Simulation summary

Cu2MnGeSe3Te (#8) / PET-OMat-S (machine-learned potential) / unit cell volume: 385.0 Å³ / number of atoms in the cell: 16
HfTi2Pt4Sb4 (Ama2) / HSE06 / unit cell volume: 947.3 Å³ / number of formula units Z: 4
EuAmV2O8 (#119) / r2SCAN / unit cell volume: 338.6 Å³ / number of formula units Z: 2
Na2InBO4 (#82) / r2SCAN / volume of the conventional unit cell: 188.9 Å³ / number of atoms in the cell: 16 / volume per atom: 11.80 Å³
CrIr3Si4 (#146) / PET-OMat-S (machine-learned potential) / cell volume (hexagonal axes, Z = 3): 326.8 Å³ / volume per atom: 13.62 Å³
Ca4SbBr5 (#12) / HSE06 / volume of the unit cell (Z = 2): 685.2 Å³
Mn3Al2Ge3O12 (#230) / r2SCAN+U / unit cell volume (160 atoms): 1685 Å³
TaWSi (#62) / r2SCAN / conventional cell volume (12 atoms): 184.7 Å³ / volume per atom: 15.39 Å³